crystal  space group  case  theory  remark  result
C12H20N4O2  P-1  -  r²SCAN+rVV10  -  mean Bader charge (C) 0.42 e; mean Bader charge (H) 0.08 e; mean Bader charge (O) -1.22 e; mean Bader charge (N) -1.05 e
MgPdPt  Pm  -  DFT-r2SCAN  -  interband ε2 (0.5 eV) 58; interband ε2 (0.75 eV) 51; interband ε2 (1 eV) 36; interband ε2 (1.25 eV) 29; interband ε2 (1.5 eV) 25; interband ε2 (2 eV) 15
ThRhBi  No. 216  -  r²SCAN+rVV10  -  energy above hull 0.0 meV/atom; cohesive energy 5.87 eV/atom; density 11.68 g/cm³; formation energy with spin-orbit coupling -0.936 eV/atom
TiAuAl  No. 216  (110) face, 8.5-Å-thick slab  DFT (LDA)  -  work function 3.91 eV
Be2SnGeAs4  I-4  -  DFT-HSE06  -  calculated least direct gap 1.61 eV; calculated band gap with spin-orbit coupling 1.18 eV; calculated least direct gap with spin-orbit coupling 1.49 eV
Ni$_{2}$Pt$_{6}$Ga  No. 12  -  DFT-r2SCAN  -  plasma frequency 3.76 eV; rms Fermi velocity 3.56 ×10⁵ m/s; resistivity times mean free path 14.4 ×10⁻¹⁶ Ω m²; lowest plasma frequency 3.50 eV; highest plasma frequency 4.01 eV; resistivity times mean free path along best axis 13.2 ×10⁻¹⁶ Ω m²
alumotantite (AlTaO$_{4}$)  -  native Al interstitial  r²SCAN with HSE06 band edges  further charges may be stable  zero phonon line (hole capture at charge +2) 4.19 eV; relaxation energy (hole capture at charge +2) 0.95 eV; mean phonon energy (hole capture at charge +2) 88 meV; lower bound on the Huang Rhys factor (hole capture at charge +2) 10.8; classical barrier to nonradiative capture (hole capture at charge +2) 2.78 eV; emission peak if radiative (hole capture at charge +2) 3.25 eV
h-BN  -  S-on-N substitution  DFT-HSE06  -  emission width at 300 K (hole capture at charge 0) 0.58 eV